crystal, space group, theory, result
HfMg2O4, Imma, r2SCAN, unit-cell volume (Z = 4) 327.6 Å³
TaNaS3, R3c, PBEsol, unit-cell volume (hexagonal axes) 622.5 Å³; number of atoms in the cell 30; volume per atom 20.75 Å³
InZnPtRh, Pmmm, r2SCAN, unit-cell volume 61.68 Å³; number of atoms in the cell 4
Cs4TeS5, Pmn21, r2SCAN+rVV10, unit-cell volume (20 atoms) 688.6 Å³
SrPbSn2O6, I-42m, HSE06, unit-cell volume (Z = 2) 266.8 Å³
Zr3Al, P63/mmc, r2SCAN, unit-cell volume (8 atoms) 168.7 Å³
fcc cesium, -, optB88-vdW, unit-cell volume 415.4 Å³; number of atoms in the cell 4
Ga4ZnMg2, I4/mmm, r2SCAN, unit-cell volume 511.3 Å³; number of formula units Z 4; volume per atom 18.26 Å³
aluminum antimonide (AlSb), R-3m, PBE, unit-cell volume (hexagonal axes) 735.1 Å³; number of formula units Z 12
InSc2S, R3m, r2SCAN, unit-cell volume (hexagonal axes) 251.9 Å³; number of formula units Z 3
LiBSiO4, I-4, PBEsol+D3(BJ), unit-cell volume 131.6 Å³; number of formula units Z 2; volume per atom 9.398 Å³
Cd2Pt2SSe3, R3m, SevenNet-l3i5 (machine-learned potential), unit-cell volume (hexagonal axes) 492.1 Å³; number of atoms in the cell 24; volume per atom 20.50 Å³
CrTa7, I4/mmm, r2SCAN+rVV10, unit-cell volume 273.4 Å³; number of atoms in the cell 16
AuO2F, C2221, SCAN+rVV10, unit-cell volume 212.6 Å³; number of atoms in the cell 16
GdLaO3, P63/mmc, MACE-MPA-0 (machine-learned potential), unit-cell volume 176.1 Å³; number of atoms in the cell 10
Mg2Hf2Te4IBr3, P3m1, r2SCAN+rVV10, unit-cell volume (12 atoms) 358.1 Å³
Rh2Fe2LiP12, C2/m, r2SCAN, unit-cell volume 489.9 Å³; number of formula units Z 2
fcc ruthenium, -, MACE-MPA-0 (machine-learned potential), unit-cell volume (4 atoms) 56.14 Å³
Rb2AgPS4, P-1, r2SCAN+rVV10, unit-cell volume (Z = 2) 426.1 Å³
Hg2I4BrCl, P1, LDA, unit-cell volume 277.8 Å³; number of atoms in the cell 8; volume per atom 34.72 Å³
ZnHg4S3Se2, R3m, TM, unit-cell volume (hexagonal axes) 774.1 Å³; number of atoms in the cell 30
VBi2PO8, I-4, PBEsol, unit-cell volume (24 atoms) 291.3 Å³; volume per atom 12.14 Å³
hexagonal ditantalum nitride, P-31m, HSE06, unit-cell volume 118.8 Å³; number of atoms in the cell 9
titanium monosulfide (TiS), P-6m2, GFN1-xTB (tight binding), unit-cell volume 31.23 Å³; number of atoms in the cell 2
MgPt5Pd2, I4/mmm, r2SCAN, unit-cell volume 241.7 Å³; number of formula units Z 2
TiZr2HfO8, I-4, PBE, unit-cell volume 269.7 Å³; number of formula units Z 2
Cs2PtCl4, P4/mmm, PBE, unit-cell volume (Z = 1) 278.2 Å³
BaTeO6S, P21, r2SCAN+rVV10, unit-cell volume 1074 Å³; number of atoms in the cell 72; volume per atom 14.92 Å³
wurtzite GaSb, P63mc, PBEsol, unit-cell volume (4 atoms) 114.2 Å³
Mn5GaSe8, F-43m, r2SCAN, unit-cell volume 1240 Å³; number of atoms in the cell 56
yttrium orthoaluminate (YAlO3), R-3c, r2SCAN, unit-cell volume (hexagonal axes) 302.7 Å³; number of atoms in the cell 30; volume per atom 10.09 Å³
HfLi2Cs2S4, C222, PBEsol, unit-cell volume (18 atoms) 499.5 Å³